DFT results

CaAuZn11 (C2/m); DFT-r2SCAN; imaginary part of the interband dielectric function at 0.5 eV: 132; imaginary part of the interband dielectric function at 0.75 eV: 73; imaginary part of the interband dielectric function at 1 eV: 49; imaginary part of the interband dielectric function at 1.25 eV: 33; imaginary part of the interband dielectric function at 1.5 eV: 28; imaginary part of the interband dielectric function at 2 eV: 24
cubic intermetallic SrCuGa (No. 198); DFT-r2SCAN; imaginary part of the interband dielectric function at 3 eV: 7.3; imaginary part of the interband dielectric function at 5 eV: 3.5
orthorhombic TmAlSi (thulium aluminum silicide) (No. 63); DFT-r2SCAN; imaginary part of the interband dielectric function at 0.5 eV: 18; imaginary part of the interband dielectric function at 0.75 eV: 19; imaginary part of the interband dielectric function at 1 eV: 28; imaginary part of the interband dielectric function at 1.25 eV: 26; imaginary part of the interband dielectric function at 1.5 eV: 25; imaginary part of the interband dielectric function at 2 eV: 23
La8Zn2Ga (C2/m); DFT-r2SCAN; imaginary part of the interband dielectric function at 0.5 eV: 96; imaginary part of the interband dielectric function at 0.75 eV: 66; imaginary part of the interband dielectric function at 1 eV: 49; imaginary part of the interband dielectric function at 1.25 eV: 41; imaginary part of the interband dielectric function at 1.5 eV: 35; imaginary part of the interband dielectric function at 2 eV: 25
hexagonal LaNi3PtB (lanthanum nickel platinum boride) (No. 191); DFT-r2SCAN; imaginary part of the interband dielectric function at 0.5 eV: 48; imaginary part of the interband dielectric function at 0.75 eV: 39; imaginary part of the interband dielectric function at 1 eV: 42; imaginary part of the interband dielectric function at 1.25 eV: 33; imaginary part of the interband dielectric function at 1.5 eV: 23; imaginary part of the interband dielectric function at 2 eV: 28
Ti3Ru2Zn (P4/mmm); DFT-r2SCAN; imaginary part of the interband dielectric function at 3 eV: 27; imaginary part of the interband dielectric function at 5 eV: 12
PdAg8 (I4/mmm); DFT-r2SCAN; imaginary part of the interband dielectric function at 3 eV: 3.7; imaginary part of the interband dielectric function at 5 eV: 4.2
tetragonal Na4PdPtH4 (sodium palladium platinum hydride) (No. 123); DFT-r2SCAN; imaginary part of the interband dielectric function at 3 eV: 2.3; imaginary part of the interband dielectric function at 5 eV: 1.9